Computed values

Within r2SCAN+U, NiSnTeO6 in P-31c, trigonal is found to have a density of 6.72 g/cm³ and a decomposition energy (negative if stable) of 40 meV atom⁻¹.
Lu3Zr13C14 in Pm-3m, cubic was studied in DFT-r2SCAN, where its density equals 7.32 g/cm³, its decomposition energy (negative if stable) equals 53 meV atom⁻¹, its E_coh per atom equals 7.32 eV atom⁻¹ and its DOS(E_F) equals 0.24 per eV per atom.
Within rev-vdW-DF2, SnSiSe3 in P2_1/m, monoclinic is found to have a density of 4.79 g/cm³.
Within r2SCAN+rVV10, TmCuS2 in Pnma, orthorhombic is found to have a density of 6.25 g/cm³ and a decomposition energy (negative if stable) of -16 meV atom⁻¹.
ScHf2N3 in C2/m, monoclinic was studied in r2SCAN+rVV10, where its density equals 10.77 g/cm³, its decomposition energy (negative if stable) equals 1 meV atom⁻¹, its E_coh per atom equals 7.46 eV atom⁻¹ and its DOS(E_F) equals 0.23 per eV per atom.
Within DFT-r2SCAN, VNi in P4/mmm, tetragonal is found to have a density of 7.843 g/cm³, a mean distance to the closest neighbouring atom of 2.499 angstrom, an a of 2.499 angstrom, a c of 3.718 angstrom and an avg. NN distance at the Ni site (12 neighbors) of 2.543 angstrom.
Ca3Hf5C5O3 in P4/mmm, tetragonal was studied in DFT-r2SCAN, where its density equals 8.99 g/cm³, its decomposition energy (negative if stable) equals 72 meV atom⁻¹, its E_coh per atom equals 7.10 eV atom⁻¹ and its DOS(E_F) equals 0.08 per eV per atom.
Within DFT-r2SCAN, monoclinic silver telluride is found to have a density of 8.24 g/cm³, a decomposition energy (negative if stable) of 9 meV atom⁻¹, an E_coh per atom of 2.76 eV atom⁻¹ and a DOS(E_F) of 0.01 per eV per atom. Experimentally, it has a density of 8.5 g/cm³ (hessite) and a cohesive energy of 2.82 eV per atom (heats of formation).